DFT results

When MnMo2Cl10 in P-1 is calculated with r2SCAN+U+rVV10, the volume of the conventional unit cell (52 atoms) is 1280 Å³.